Computed values

We ran DFT-PBEsol on GeC (P3m1) and found that its V/N is 11.9 Å³ per atom.

We ran DFT-HSE06 on TiVSi2C4 (P3m1) (in the WTiSi2C4 lattice) and found that its min. optical phonon freq. at Γ (imag. as negative) is 103.2 cm-1.

When PdCo2Fe3 (110) (P4/mmm) (5.8 Å thick layer) is calculated with DFT-HSE06, the work function is 4.74 eV.

When C14H7N4O12Rb (P-1) is calculated with r2SCAN+rVV10 shifted to the HSE06 gap, the n(0) is 1.77, the electronic dielectric constant is 3.14, the n at 589 nm is 1.82, the optical birefringence (λ → ∞) is 0.357, the 589 nm birefringence is 0.396 and the Abbe number Vd is 19.